Compound	Symmetry	System	Method	Remark	Result
tetragonal Pd9Au2Zn intermetallic	P4/mmm, No. 123	neutral Pd-on-Au antisite (Pd_Au), supercell size: 24 atoms	GGA-PBEsol	-	near-Fermi-level density of states (DOS, window half-width ≈ 0.4 eV) 1.188 states/eV per atom
tetragonal Au4InBiSb2 (gold indium bismuth antimonide)	I4/mmm, No. 139	Ag-on-Bi substitution (Ag_Bi), sublattice concentration 1/4	GAM	-	near-Fermi-level density of states (DOS, window half-width ≈ 0.4 eV) 0.482 states/eV per atom
monoclinic Sc5S6 (scandium sulfide)	C2/m, No. 12	-	r2SCAN+rVV10	-	near-Fermi-level density of states (DOS, window half-width ≈ 0.4 eV) 0.384 states/eV per atom
trigonal AuNi8CuSn2 intermetallic	P3m1, No. 156	-	HSE	-	near-Fermi-level density of states (DOS, window half-width ≈ 0.4 eV) 0.533 states/eV per atom
orthorhombic Y4Pd3Cu intermetallic	Pmm2, No. 25	neutral Pd self-interstitial (Pd_i), supercell size: 32 atoms	DFT-LDA	-	near-Fermi-level density of states (DOS, window half-width ≈ 0.4 eV) 0.673 states/eV per atom
hexagonal Sb2Te	P-3m1	-	HISS	-	near-Fermi-level density of states (DOS, window half-width ≈ 0.4 eV) 0.102 states/eV per atom
monoclinic V2S5 (vanadium pentasulfide)	P21/m, No. 11	-	BEEF-vdW	-	near-Fermi-level density of states (DOS, window half-width ≈ 0.4 eV) 0.223 states/eV per atom
Pt5NiAs	Pmmm	Zn substituting for As, 1 in 4	r²SCAN	-	near-Fermi-level density of states (DOS, window half-width ≈ 0.4 eV) 0.723 states/eV per atom; total magnetic moment per cell 0.000 Bohr magnetons; maximum site-projected spin moment 1.316 Bohr magnetons
triclinic Ti2VTe4 (titanium vanadium telluride)	P-1, No. 2	+2.4% biaxial strain parallel to (001), zero out-of-plane strain	GGA-PBEsol	-	near-Fermi-level density of states (DOS, window half-width ≈ 0.4 eV) 0.784 states/eV per atom; maximum site-projected spin moment 1.977 Bohr magnetons; E_strain 11.13 meV per atom; mean biaxial stress (tension positive) 3.059 GPa
hexagonal FeCo3Ni3 intermetallic	P63/m, No. 176	-	HSE	doubtful: the cells may be in different spin or electronic states, so their differences needn't come from the stated change	near-Fermi-level density of states (DOS, window half-width ≈ 0.4 eV) 0.435 states/eV per atom; spin polarization near the Fermi level -51.95 %; maximum site-projected spin moment 3.268 Bohr magnetons
orthorhombic Sr2Cu3O5 (strontium copper oxide)	Cmmm, No. 65	-	PBEsol+D3	-	near-Fermi-level density of states (DOS, window half-width ≈ 0.4 eV) 0.276 states/eV per atom
cubic Ti6AgAu intermetallic	Pm-3, No. 200	-	LAK	-	near-Fermi-level density of states (DOS, window half-width ≈ 0.4 eV) 1.113 states/eV per atom; mixing energy relative to Ti3Au and Ti3Ag in the Pm-3n structure 2.932 meV per atom
Ag5Pd5Sn2	Pmmm	1 + 1 superlattice	GGA-PBEsol	-	near-Fermi-level density of states (DOS, window half-width ≈ 0.4 eV) 0.323 states/eV per atom
hexagonal Ti (titanium)	P6/mmm, No. 191	-	mBEEF	-	near-Fermi-level density of states (DOS, window half-width ≈ 0.4 eV) 1.043 states/eV per atom
SrCuGe	P-6m2	neutral Cu vacancy, 24-atom cell	HSE	-	near-Fermi-level density of states (DOS, window half-width ≈ 0.4 eV) 0.457 states/eV per atom
trigonal Mg3Cu2Zn2P4 (magnesium copper zinc phosphide)	P-3m1, No. 164	-1.6% uniaxial deformation along [11-20]	HSE	-	near-Fermi-level density of states (DOS, window half-width ≈ 0.4 eV) 0.030 states/eV per atom
trigonal TiMoAlN (titanium molybdenum aluminum nitride)	P-3m1, No. 164	Cl-on-N substitution (Cl_N) (next to 6 Mo), sublattice concentration 1/8	r²SCAN	-	near-Fermi-level density of states (DOS, window half-width ≈ 0.4 eV) 0.495 states/eV per atom
La5YAu4Li2	I4mm	-	AM05	-	near-Fermi-level density of states (DOS, window half-width ≈ 0.4 eV) 1.042 states/eV per atom
cubic ordered Y3Al0.5Ga0.5N	Fm-3m, No. 225	-	r²SCAN	-	near-Fermi-level density of states (DOS, window half-width ≈ 0.4 eV) 0.374 states/eV per atom; maximum phonon frequency at Γ (simulation cell) 441.3 1/cm; mixing energy relative to Y3GaN and Y3AlN in the Pm-3m structure 0.127 meV per atom
orthorhombic PdAl3 intermetallic	Pnma, No. 62	-	optB88-vdW	-	near-Fermi-level density of states (DOS, window half-width ≈ 0.4 eV) 0.279 states/eV per atom
rhombohedral Ni5AuSn6 intermetallic	R-3, No. 148	biaxially strained by -2.25% in the (0001) plane	r2SCAN+SOC	-	near-Fermi-level density of states (DOS, window half-width ≈ 0.4 eV) 0.452 states/eV per atom
tetragonal Mg8Cu2AlZn intermetallic	P422, No. 89	-	HSE	-	near-Fermi-level density of states (DOS, window half-width ≈ 0.4 eV) 0.316 states/eV per atom
tetragonal TiRh4Zn2Al intermetallic	P4/mmm, No. 123	-	MS-B86bl	-	near-Fermi-level density of states (DOS, window half-width ≈ 0.4 eV) 0.230 states/eV per atom
L12 Al3Tm	-	-	WC	-	near-Fermi-level density of states (DOS, window half-width ≈ 0.4 eV) 2.343 states/eV per atom; spin polarization near the Fermi level -85.28 %; maximum site-projected spin moment 1.323 Bohr magnetons
tetragonal Cu2MnGaSe4 (copper manganese gallium selenide)	I-42m, No. 121	Ge-on-Ga substitution (Ge_Ga), sublattice concentration 1/4	GGA-PBEsol	-	near-Fermi-level density of states (DOS, window half-width ≈ 0.4 eV) 0.326 states/eV per atom; spin polarization near the Fermi level 62.44 %; total magnetic moment per cell 16.94 Bohr magnetons; maximum site-projected spin moment 3.918 Bohr magnetons
Nb2S5	Pmma	-	r²SCAN	-	near-Fermi-level density of states (DOS, window half-width ≈ 0.4 eV) 0.460 states/eV per atom
trigonal W3NbS7Se	P3m1, No. 156	biaxially strained by -0.75% in the (0001) plane	r2SCAN+D3(BJ)	-	near-Fermi-level density of states (DOS, window half-width ≈ 0.4 eV) 0.204 states/eV per atom
tetragonal Pb4V3O10 (lead vanadium oxide)	I4/mmm, No. 139	-	mBEEF	-	near-Fermi-level density of states (DOS, window half-width ≈ 0.4 eV) 0.325 states/eV per atom; spin polarization near the Fermi level 99.26 %; maximum site-projected spin moment 1.151 Bohr magnetons
trigonal Ta3Nb2CrC6 (tantalum niobium chromium carbide)	P3m1, No. 156	-3% uniaxial deformation along [1-100]	MS-PBEl	-	near-Fermi-level density of states (DOS, window half-width ≈ 0.4 eV) 0.314 states/eV per atom; spin polarization near the Fermi level 2.28 %; maximum site-projected spin moment 2.197 Bohr magnetons
hexagonal Cr4AlN3 (chromium aluminum nitride)	P63/mmc, No. 194	fixed Ti4AlN3 cell	r2SCAN+rVV10	-	near-Fermi-level density of states (DOS, window half-width ≈ 0.4 eV) 0.381 states/eV per atom; spin polarization near the Fermi level 20.32 %; maximum site-projected spin moment 2.923 Bohr magnetons
tetragonal In3NSb2	I-4m2, No. 119	-	DFT-LDA	-	near-Fermi-level density of states (DOS, window half-width ≈ 0.4 eV) 0.283 states/eV per atom
trigonal Zr3SnSTe7	P3m1, No. 156	biaxially strained by -2.4% in the (0001) plane	HSE	-	near-Fermi-level density of states (DOS, window half-width ≈ 0.4 eV) 0.213 states/eV per atom